Computed values

formula  symmetry  theory  unit-cell volume [Å³]  number of formula units Z
CuF3Pb  P63, no. 173  r2SCAN+rVV10  145.0  2